Computed values

Compound	Symmetry	Functional	Remark	Result
ZrGa5	Cmmm	r²SCAN	-	net magnetic moment 0.00 μB per formula unit
Pd5Au4In	Cmmm	r²SCAN	-	total magnetic moment 0.00 μB/formula unit
Y2NbS5	R-3m	r²SCAN+rVV10	the magnetic order is undecided	total spin moment per formula unit 1.00 μB
tetragonal AlMn₂Mo	P4/mmm, tetragonal	GGA-PBEsol	-	total spin moment per formula unit 0.68 μB
orthorhombic FeMn₂O₅	Cmcm, orthorhombic	r²SCAN	-	total magnetic moment per formula unit 2.0 μB
trigonal caesium telluride	P3̄m1, trigonal	HSE06+D3	-	total magnetic moment per formula unit 0.00 μB
tetragonal PdUAs₂	P4/nmm, tetragonal	GGA-PBEsol	another spin order may be lower	total spin moment 1.20 μB/formula unit
cubic HfMnF₆	Fm3̄m, cubic	DFT-LDA	other calculations of this phase find no net moment	total magnetic moment 5.00 μB/formula unit
hexagonal Al₃CrLa₂	P6₃/mmc, hexagonal	PBEsol+SOC	other calculations of this phase find no net moment	net moment per formula unit 3.07 μB
rhombohedral CoFe₆	R3̄m, rhombohedral	r²SCAN	-	net moment 17.52 μB/formula unit
tetragonal V₅Mn₆Mg₉O₂₀	I4̄m2, tetragonal	r²SCAN+U	-	total magnetic moment 15.00 μB per formula unit
Mn3Fe7Ni2Pd2	P4mm	r²SCAN	doubtful: the result may owe much to the strain of another method's geometry; another spin order may be lower	magnetic moment 31.25 μB/formula unit